Within DFT-HSE06, Ga-site Ta in amorphous In0.1429Ga0.1429Zn0.1429O0.5714 (remark: this method failed its lab check; a learned potential made the glass; often metastable) is found to have a standard deviation over sites of the transition level above valence band (+2/0) of 0.15 eV.